Calculated properties

PET-OMAD-S (machine-learned potential) gives KNaCdTe₂ (I-4m2, #119) a unit cell volume of 326.0 Å³, a number of formula units Z of 2 and a volume per atom of 32.60 Å³.

DFT (LDA) gives white tin (Sn) a unit cell volume (4 atoms) of 106.7 Å³.

DFT-PBEsol predicts that PuOCl (P4/nmm, #129) has a unit cell volume of 103.0 Å³ and a number of atoms in the cell of 6.

SCAN predicts that Pb₄Nb₂O₉ (P-3m1, #164) has a unit cell volume (15 atoms) of 237.5 Å³ and a volume per atom of 15.83 Å³.

revTPSS predicts that MgTiN₂ (R-3m, #166) has a unit cell volume (hexagonal axes, Z = 3) of 118.4 Å³ and a volume per atom of 9.867 Å³.

HSEsol predicts that TiNi2 (Fd-3m) has a unit cell volume of 284.4 Å³, a number of formula units Z of 8 and a volume per atom of 11.85 Å³.

DFT-r2SCAN gives LaAg₂Ga₂ (P4/nmm, #129) a unit cell volume of 211.6 Å³, a number of atoms in the cell of 10 and a volume per atom of 21.16 Å³.

DFT-PBEsol gives TeSO₄ (Ima2, #46) a unit cell volume of 354.1 Å³ and a number of atoms in the cell of 24.

GFN1-xTB (tight binding) predicts that In₂Ga₂Al₃P₇ (R3m, #160) has a unit cell volume (hexagonal axes) of 966.6 Å³ and a number of formula units Z of 3.

PET-OMat-S (machine-learned potential) gives Co₇Pd₂ (P-62m, #189) a unit cell volume (9 atoms) of 109.1 Å³.

DFT-r2SCAN predicts that Tl3AsO4 (P63) has a unit cell volume of 344.2 Å³, a number of atoms in the cell of 16 and a volume per atom of 21.52 Å³.

DFT (LDA) gives OsAlO₄ (P2₁/c, #14) (remark: doubtful) a unit cell volume (Z = 2) of 114.9 Å³.